Computed values

crystal; symmetry; case; method; remark; result
MgHg2S3; Imm2; N on S's site, site 2b at 0 0.5 0.27; r2SCAN+rVV10 with HSE06 band edges; further charges may be stable; "number of unpaired electrons in the +3 charge state 2; number of unpaired electrons in the +2 charge state 1; number of unpaired electrons in the -1 charge state 0.00"
monoclinic Ta₂Cu₃Tl₃S₈; C2; magnesium-on-copper substitution, site 4c at 0.13 0.25 0.68; r2SCAN+rVV10 with HSE06 band edges; further charges may be stable; "number of unpaired electrons in the +1 charge state 0.00; number of unpaired electrons in the 0 charge state 1"
sulvanite-type copper tantalum telluride; -; antimony-on-tellurium substitution; r2SCAN+rVV10 with HSE06 band edges; -; "number of unpaired electrons in the 0 charge state 1; number of unpaired electrons in the -1 charge state 0.00"
orthorhombic yttrium orthoaluminate; -; aluminum-on-yttrium antisite defect; r2SCAN with HSE06 band edges; -; "number of unpaired electrons in the +2 charge state 0.00; number of unpaired electrons in the +1 charge state 1; number of unpaired electrons in the 0 charge state 0.00; number of unpaired electrons in the -1 charge state 1; number of unpaired electrons in the -2 charge state 0.00"
cubic TaAg₃S₄; P-43m; interstitial silver; r2SCAN+rVV10 with HSE06 band edges; further charges may be stable; "number of unpaired electrons in the +1 charge state 0.00; number of unpaired electrons in the 0 charge state 1"
cubic BeZn₃Se₄; P-43m; lithium-on-beryllium substitution; r2SCAN with HSE06 band edges; further charges may be stable; "number of unpaired electrons in the 0 charge state 1; number of unpaired electrons in the -1 charge state 0.00"
tetragonal SnCd₂GeP₄; I-4; antimony-on-germanium substitution; r2SCAN with HSE06 band edges; -; "number of unpaired electrons in the +1 charge state 0.00; number of unpaired electrons in the 0 charge state 1"
orthorhombic caesium sulphate; -; fluorine-on-oxygen substitution, site 4c at 0.44 0.25 0.59; r2SCAN with HSE06 band edges; -; "number of unpaired electrons in the +1 charge state 0.00; number of unpaired electrons in the 0 charge state 1; number of unpaired electrons in the -1 charge state 0.00"
high-temperature clinoenstatite (magnesium metasilicate); C2/c; magnesium-on-silicon antisite defect; r2SCAN with HSE06 band edges; -; "number of unpaired electrons in the +1 charge state 1; number of unpaired electrons in the 0 charge state 0.00; number of unpaired electrons in the -1 charge state 1; number of unpaired electrons in the -2 charge state 0.00"
rhombohedral AlGaP₂; R3m; interstitial phosphorus; r2SCAN with HSE06 band edges; -; "number of unpaired electrons in the +2 charge state 1; number of unpaired electrons in the +1 charge state 0.00; number of unpaired electrons in the 0 charge state 1; number of unpaired electrons in the -1 charge state 0.00"
monoclinic niobium dioxide (NbO₂); P2₁/c; oxygen vacancy defect, site 4e at 0.12 0.73 0.4; r2SCAN with HSE06 band edges; further charges may be stable; "number of unpaired electrons in the +1 charge state 1; number of unpaired electrons in the 0 charge state 0.00"
monoclinic SrZn₂As₂O₈; P2₁/c; arsenic vacancy defect, site 4e at 0.45 0.7 0.06; r2SCAN with HSE06 band edges; -; "number of unpaired electrons in the -3 charge state 0.00; number of unpaired electrons in the -5 charge state 0.00"
C12H6Li2O4; P21/c; N on O's site, site 4e at 0.08 0.04 0.69; r2SCAN+rVV10 with HSE06 band edges; -; "number of unpaired electrons in the 0 charge state 1; number of unpaired electrons in the -1 charge state 0.00"
rhombohedral YLa₃O₆; R-3; vanadium-on-yttrium substitution, site 3a at 0 0 0; r2SCAN with HSE06 band edges; -; "number of unpaired electrons in the +2 charge state 0.00; number of unpaired electrons in the +1 charge state 1; number of unpaired electrons in the 0 charge state 2; number of unpaired electrons in the -1 charge state 3"